In$_3$AsTe$_3$ [Cm]
functional: r2SCAN with spin–orbit coupling
remark: The undoped crystal's own electrons and holes change the coefficient by 10 μV/K or more up to 10¹⁸ per cm³ at 300 K, up to 10¹⁹ at 600 K and up to 10²⁰ at 900 K, and the second set's often at heavier doping and lower temperature too. Those values, of which some even have their sign reversed, hang on the gap, and on giving electrons and holes the same relaxation time. r2SCAN usually makes a gap too narrow. HSE06 gives these bands a gap of 0.37 eV
undoped electrical conductivity over relaxation time at 300 K: 0.17 ×10¹⁸ per Ω m s
undoped electrical conductivity over relaxation time at 600 K: 0.99 ×10¹⁸ per Ω m s
undoped electrical conductivity over relaxation time at 900 K: 2.3 ×10¹⁸ per Ω m s